| Crystal | Symmetry | System | Method | Remark | Result |
|---|---|---|---|---|---|
| magnesium pyrovanadate | C2/m, no. 12 | - | r2SCAN meta-GGA | with a line 87% as strong at 805 cm⁻¹ | strongest IR peak position 645 cm⁻¹ |
| Zr6Ta3Mo2C9 | I4/mmm, no. 139 | - | r2SCAN meta-GGA | - | ρ 8.89 g cm⁻³; E_compound − E_competing phases 117 meV per atom; cohesive energy 7.61 eV atom⁻¹; Fermi-level density of states 0.21 per eV per atom |
| NdCdOBr3 | P-3m1, no. 164 | temperature: 300 | r2SCAN+rVV10 | - | Tr(κ_L)/3 of the isotopically pure material at room temperature (BTE, r2SCAN functional) 3.60 W/m·K; four-phonon scattering fraction for heat-carrying modes at room temperature from the Boltzmann transport equation with r2SCAN 12 %; r2SCAN BTE mean free path Λ_50 at 50% thermal conductivity accumulation at room temperature 33.7 nm |
| Cu3TeS3Cl | R3m, no. 160 | - | HSE06 hybrid DFT | - | calculated E_g (direct) 1.96 eV |
| RuIrSi2 | P4/mmm | - | DFT (PBEsol) | - | lowest ω_opt(Γ) (< 0 if imaginary) 100.5 cm⁻¹ |
| zinc-blende aluminum phosphide | - | -1.6% biaxial strain in the (001) plane | PET-OMat-S (machine-learned potential) | - | lowest ω_opt(Γ) (< 0 if imaginary) 433.6 cm⁻¹ |
| Pd2ZrSi2 | I4/mmm | - | DFT-LDA | - | mean atomic volume 15.2 Å^3/atom |
| YScGaN3 | P3m1, no. 156 | on the lattice of YScInN3 | PW91 | - | electron effective mass m* 0.42 m_e |